orthorhombic BaTiO3 (100) covered by NaBr (100) was studied in r2SCAN+rVV10 with HSE06 band edges, where its valence band discontinuity ΔEv (positive if higher in NaBr) equals 1.10 eV and its conduction band discontinuity ΔEc (positive if higher in NaBr) equals 2.92 eV.
When the interface of GaN with Gd2O3 is measured, the valence band offset is 0.55 eV (GaN's edge is the higher, electron-beam evaporated Gd2O3, XPS). When the interface of Gd2O3 with GaN is measured, the conduction band offset is 1.6 eV (in size). F-43m GaN(110) on Ia-3 Gd2O3(110) was studied in r2SCAN+rVV10 with HSE06 band edges (remark: 4f levels left out), where its valence band discontinuity ΔEv (positive if higher in GaN) equals 0.900 eV and its conduction band discontinuity ΔEc (positive if higher in GaN) equals -1.49 eV.
Within r2SCAN+rVV10 with HSE06 band edges, P213 FeSi(110) on I-42d AgGaTe2(110) is found to have a valence band discontinuity ΔEv (positive if higher in FeSi) of 0.0767 eV and a conduction band discontinuity ΔEc (positive if higher in FeSi) of 0.474 eV.
Within r2SCAN+rVV10 with HSE06 band edges, MgO (100) covered by NdSF (001) (remark: 4f levels left out) is found to have a valence band discontinuity ΔEv (positive if higher in NdSF) of -0.34 eV and a conduction band discontinuity ΔEc (positive if higher in NdSF) of -4.97 eV.